Compound	Symmetry	Case	Theory	Remark	Result
Ba2InGa4Al3	P-4m2	(100) surface, ending in BaInGa2Al over BaGa2Al2 and, on the other side, ending in BaGa2Al2 over BaInGa2Al	DFT-r2SCAN	-	mean surface energy 0.77 J/m²; mean tensile surface stress averaged over directions 1.3 N/m
ordered MgTe0.25Se0.75	R3m	Vac_Se, 3a site at (0, 0, 0.55)	r2SCAN+rVV10 with HSE06 band edges	further charges may be stable	zero phonon line (electron capture at charge +2) 1.30 eV; relaxation energy (electron capture at charge +2) 1.03 eV; mean phonon energy (electron capture at charge +2) 13 meV; lower bound on the Huang Rhys factor (electron capture at charge +2) 77.3; classical barrier to nonradiative capture (electron capture at charge +2) 0.02 eV
Cu3In2	C2/m	-	DFT-PBEsol	-	volume 15.7 Å³/atom
Rb2Cu2TiS4	P42/mcm	-	DFT-PBE	-	energy of formation -1.07 eV/atom
Sc2NiPd	P4/mmm	-	HISS	-	calculated band gap 0.00 eV
Tl4Sm3DyS8	R-3m	-	r2SCAN+rVV10 shifted to the HSE06 gap	-	refractive index at long wavelengths 2.59; electronic permittivity 6.69; refractive index at 589 nm 2.77; birefringence at long wavelengths 0.054; birefringence at 589 nm 0.069; onset of direct absorption at 1 per μm 3.08 eV
Ca5ZnO6	C2/m	-	DFT-r2SCAN	-	rms displacement along one axis at 0 K (Ca) 0.044 Å; rms displacement along one axis at 0 K (Zn) 0.059 Å; rms displacement along one axis at 0 K (O) 0.060 Å
filled skutterudite ThOs4As12	-	hole-type charge carriers	r2SCAN + spin-orbit coupling	The undoped crystal's own electrons and holes change the coefficient by 10 μV/K or more up to 10¹⁸ per cm³ at 600 K and up to 10¹⁹ at 900 K, and the second set's often at heavier doping and lower temperature too. Those values hang on the gap, and on giving electrons and holes the same relaxation time. r2SCAN usually makes a gap too narrow. HSE06 gives these bands a gap of 0.65 eV	highest power factor over relaxation time (300 K) 3.0 ×10¹⁰ W/(m K² s); highest power factor over relaxation time (600 K) 9.6 ×10¹⁰ W/(m K² s); highest power factor over relaxation time (900 K) 17 ×10¹⁰ W/(m K² s)
La4Ni3Ag	Pmm2	-	DFT-r2SCAN	-	nearest neighbours (La–Ni) 2.72 Å; nearest neighbours (Ni–Ni) 2.73 Å; nearest neighbours (Ni–Ag) 2.81 Å
ordered Cs1.5Li0.5PaSe3	C2/m	-	r2SCAN+rVV10	-	net moment 0.00 μB/atom
θ-Al2O3	-	migration of the carbon interstitial, charge state -2	DFT-r2SCAN	this method missed its lab check	migration barrier (along [0 1 0]) 1.29 eV
ordered Sc0.5Al0.5N	P4/mmm	under 6 GPa	SCAN	-	calculated band gap 1.07 eV